{"formula": "Ta2WFe", "sg": "P4/mmm", "case": "spins alternating (110) planes", "xc": "hybrid DFT (HSE06)", "computed band gap [eV]": 0.00}
{"formula": "Sc2Zr3O4N2I4", "sg": "P-3m1", "xc": "hybrid DFT (HSE06)", "computed band gap [eV]": 2.06}
{"formula": "YCuZnAs2", "sg": "P3m1", "xc": "hybrid DFT (HSE06)", "computed band gap [eV]": 0.46}
{"formula": "Pb2SrS3", "sg": "Immm", "case": "in the Ba2SrS3 lattice", "xc": "r²SCAN+rVV10", "computed band gap [eV]": 1.91}
{"formula": "FrK2CrO4", "sg": "I-42m", "xc": "hybrid DFT (HSE06)", "computed band gap [eV]": 2.20}
{"formula": "Ag2C2O5", "sg": "P1", "xc": "hybrid DFT (HSE06)", "computed band gap [eV]": 3.60}
{"formula": "HfNi15Al4", "sg": "P4/mmm", "xc": "DFT (r2SCAN)", "computed band gap [eV]": 0.00}
{"formula": "ScTeCl", "sg": "Pmmn", "xc": "optB86b-vdW", "computed band gap [eV]": 0.31}